First-principles data

- CeGaSbO6 [P312, trigonal], (11-20) surface plane: r2SCAN surface energy per unit area 1.23 J m-2
- CaCl2·2H2O [Pbcn, orthorhombic], CB electrons: r²SCAN+SOC largest ratio of power factor to scattering time at 300 K 2.8 ×10¹⁰ W/(m K² s), largest ratio of power factor to scattering time at 600 K 7.9 ×10¹⁰ W/(m K² s), largest ratio of power factor to scattering time at 900 K 14 ×10¹⁰ W/(m K² s)
- K2HgGeTe4 [I-42m, tetragonal]: r²SCAN+SOC SOC-induced valence-band spin splitting 0.00 meV, spin-splitting energy ΔE (CB) 7 meV, spin-splitting strength α in the conduction band 0.34 eV Å
- NbPt2Cu [Pmmm]: PET-OMat-S (machine-learned potential) lowest zone-centre optic mode frequency (negative when imaginary) 93.50 1/cm
- YRh2Ga [Fm-3m, cubic]: r2SCAN Rh–Ga nearest-neighbor distance 2.78 Å, Y–Rh nearest-neighbor distance 2.78 Å
- ScMgAg [I4mm, tetragonal]: r2SCAN 450 nm reflectance 41 %, 550 nm reflectance 51 %, 633 nm reflectance 48 %, 650 nm reflectance 49 %
- RbLi2SnF8 [P-1, triclinic]: r²SCAN shifted to the HSE06 gap refractive index in the long-wavelength limit 1.42, electronic dielectric constant 2.01, index of refraction at 589 nm 1.43, Δn(λ → ∞) 0.126, birefringence at a wavelength of 589 nm 0.147, νd 43
- YCoGa [C2/m, monoclinic]: r2SCAN unscreened plasma frequency 2.02 eV, Fermi velocity vF (rms) 2.17 ×10⁵ m/s, electrical resistivity times electron MFP 28.8 ×10⁻¹⁶ Ω m², minimum unscreened plasma frequency 1.66 eV, ωp,max 2.32 eV, resistivity scaling figure of merit ρλ for the best axis 22.0 ×10⁻¹⁶ Ω m²
- α-rubidium azide: r2SCAN lowest zone-centre optic mode frequency (negative when imaginary) 67.88 1/cm, ε∞ (isotropic average) 2.460, directionally averaged long-wavelength refractive index 1.568, linear birefringence (e-ray index minus o-ray index) -0.197
- Ti2NbIn [P4/mmm, tetragonal]: r2SCAN 3d-projected local density of states at the Fermi level per eV per titanium atom 1.04, 4d-projected local density of states at the Fermi level per eV per niobium atom 0.70, 5s-projected local density of states at the Fermi level per eV per indium atom 0.015, 5p-projected local density of states at the Fermi level per eV per indium atom 0.39
- Ca3W2N6 [I4/mmm]: HSE06+SOC intrinsic Seebeck coefficient along the a axis at 300 K -2 μV/K, intrinsic Seebeck coefficient along the a axis at 600 K -2 μV/K, intrinsic Seebeck coefficient along the a axis at 900 K -3 μV/K
- RbSrPu2I8 [P2/m, monoclinic]: r²SCAN+U Rb 4p orbital occupancy per atom 6.0, centroid of the occupied Rb 4p PDOS (EF = 0) -11.89 eV, Pu 6d orbital occupancy per atom 1.6, Pu 5f orbital occupancy per atom 5.6, centroid of the occupied Pu 5f PDOS (EF = 0) -1.39 eV, I 5p orbital occupancy per atom 5.4